Simulation summary

L12 TaIr3 (Pm-3m)
functional: r2SCAN
mean αL (1000 K): 6.4 ×10⁻⁶ K⁻¹
mean αL (1300 K): 6.4 ×10⁻⁶ K⁻¹

SrNi2P4 (strontium nickel phosphide) (Fddd)
functional: r2SCAN
mean αL (100 K): 5.3 ×10⁻⁶ K⁻¹
mean αL (200 K): 9.3 ×10⁻⁶ K⁻¹
mean αL (300 K): 10.9 ×10⁻⁶ K⁻¹
mean αL (400 K): 11.6 ×10⁻⁶ K⁻¹
mean αL (500 K): 11.9 ×10⁻⁶ K⁻¹
mean αL (700 K): 12.3 ×10⁻⁶ K⁻¹

Ti2Pd3 intermetallic (Cmcm)
functional: r2SCAN
mean αL (100 K): 8.6 ×10⁻⁶ K⁻¹
mean αL (200 K): 11.1 ×10⁻⁶ K⁻¹
mean αL (300 K): 11.7 ×10⁻⁶ K⁻¹
mean αL (400 K): 12.0 ×10⁻⁶ K⁻¹
mean αL (500 K): 12.1 ×10⁻⁶ K⁻¹

HgAg2GeS4 (I-42m)
functional: r2SCAN
mean αL (1000 K): 5.8 ×10⁻⁶ K⁻¹
mean αL (1300 K): 5.9 ×10⁻⁶ K⁻¹

Ni20Ga3B6 (nickel gallium boride) (Fm-3m)
functional: r2SCAN
mean αL (100 K): 5.0 ×10⁻⁶ K⁻¹
mean αL (200 K): 8.6 ×10⁻⁶ K⁻¹
mean αL (300 K): 10.1 ×10⁻⁶ K⁻¹
mean αL (400 K): 10.8 ×10⁻⁶ K⁻¹
mean αL (500 K): 11.2 ×10⁻⁶ K⁻¹
mean αL (700 K): 11.6 ×10⁻⁶ K⁻¹

C49 TiSi2
functional: r2SCAN
mean αL (1000 K): 11.1 ×10⁻⁶ K⁻¹
mean αL (1300 K): 11.2 ×10⁻⁶ K⁻¹

Y2C3O9 (I2_13)
functional: r2SCAN
mean αL (1000 K): 6.2 ×10⁻⁶ K⁻¹
mean αL (1300 K): 6.4 ×10⁻⁶ K⁻¹

Mg8Pt4B (magnesium platinum boride) (Fd-3m)
functional: r2SCAN
mean αL (100 K): 6.3 ×10⁻⁶ K⁻¹
mean αL (200 K): 9.8 ×10⁻⁶ K⁻¹
mean αL (300 K): 11.0 ×10⁻⁶ K⁻¹
mean αL (400 K): 11.5 ×10⁻⁶ K⁻¹
mean αL (500 K): 11.8 ×10⁻⁶ K⁻¹
mean αL (700 K): 12.0 ×10⁻⁶ K⁻¹